Calculated properties

Compound & Functional & Remark & Result \\
\hline
α-W(110) deposited on ZrTe$_{2}$(0001) & r²SCAN+rVV10 & - & ideal work of separation (W$_{sep}$) 1.48 J/m^2; shortest nearest-neighbour distance across the interface 2.72 Å; Φ(film) − Φ(substrate) 0.0346 eV \\
cubic HfO$_{2}$(111) deposited on rhombohedral InSe(0001) & r²SCAN+rVV10 & - & ideal work of separation (W$_{sep}$) 0.27 J/m^2; shortest nearest-neighbour distance across the interface 3.23 Å; interface dipole barrier 0.07 eV \\
V(110)–Al-terminated V$_{2}$AlC(0001) (211 MAX type) interface & r²SCAN+rVV10 & - & separation work 4.50 J/m^2; min(W$_{sep}$, 2γ_metal) 4.50 J/m^2; wetting angle θ 57.4 degrees; interlayer distance at the interface 2.23 Å \\
Ta(100) deposited on Bi$_{12}$SiO$_{20}$(100), coincidence cell 3 & r²SCAN+rVV10 & this method failed a lab check: work of separation & ideal work of separation (W$_{sep}$) 3.79 J/m^2 \\
Hf$_{3}$Al$_{3}$C$_{5}$(0001) deposited on Co$_{2}$Si(001) & r²SCAN+rVV10 & - & ideal work of separation (W$_{sep}$) 3.36 J/m^2; shortest nearest-neighbour distance across the interface 2.22 Å; Φ(film) − Φ(substrate) -1.86 eV \\
ScRh$_{3}$(110) deposited on Mg$_{2}$Si(111) & r²SCAN+rVV10 & this method failed a lab check: work of separation & ideal work of separation (W$_{sep}$) 3.43 J/m^2 \\
Se(10-10) deposited on monoclinic HfO$_{2}$(10-1) & r²SCAN+rVV10 & - & ideal work of separation (W$_{sep}$) 0.507 J/m^2; shortest nearest-neighbour distance across the interface 2.05 Å; interface dipole barrier -0.0581 eV \\
ZrPtGe(100) deposited on ScGe$_{2}$(010) & r²SCAN+rVV10 & - & ideal work of separation (W$_{sep}$) 4.20 J/m^2; shortest nearest-neighbour distance across the interface 2.48 Å; Φ(film) − Φ(substrate) -1.51 eV \\
hexagonal Si$_{3}$N$_{4}$(10-10) deposited on Ge$_{2}$Sb$_{2}$Te$_{5}$(0001) & r²SCAN+rVV10 & - & ideal work of separation (W$_{sep}$) 0.827 J/m^2; shortest nearest-neighbour distance across the interface 2.10 Å; interface dipole barrier 1.85 eV \\
Os(0001)–Sn-terminated Zr$_{2}$SnC(0001) (211 MAX type) interface & r²SCAN+rVV10 & - & separation work 3.75 J/m^2; min(W$_{sep}$, 2γ_metal) 3.75 J/m^2; wetting angle θ 88.3 degrees; interlayer distance at the interface 2.33 Å \\
AgGaS$_{2}$(101) deposited on SiGe(110) & r²SCAN+rVV10 & - & ideal work of separation (W$_{sep}$) 1.34 J/m^2; shortest nearest-neighbour distance across the interface 2.21 Å; interface dipole barrier -0.05 eV \\
cubic CuI(110) deposited on cubic CdSe(110) & r²SCAN+rVV10 & - & ideal work of separation (W$_{sep}$) 0.72 J/m^2; shortest nearest-neighbour distance across the interface 2.36 Å; interface dipole barrier -0.03 eV \\
HoS(100) deposited on Ag$_{3}$PO$_{4}$(100) & r²SCAN+rVV10 & this method failed a lab check: work of separation & ideal work of separation (W$_{sep}$) 2.83 J/m^2 \\
RuAl(110)–B-terminated ScB$_{2}$(11−21) (aluminium diboride type) interface & r²SCAN+rVV10 & - & separation work 4.20 J/m^2; min(W$_{sep}$, 2γ_metal) 4.20 J/m^2; wetting angle θ 56 degrees; interlayer distance at the interface 1.64 Å \\
CuAl$_{2}$(110) deposited on Pd$_{7}$Se$_{4}$(010) & r²SCAN+rVV10 & - & ideal work of separation (W$_{sep}$) 3.38 J/m^2; shortest nearest-neighbour distance across the interface 2.38 Å; Φ(film) − Φ(substrate) -0.118 eV \\
ZrS$_{3}$(001) deposited on Sr$_{3}$GeO(100) & r²SCAN+rVV10 & - & ideal work of separation (W$_{sep}$) 1.30 J/m^2; shortest nearest-neighbour distance across the interface 2.85 Å \\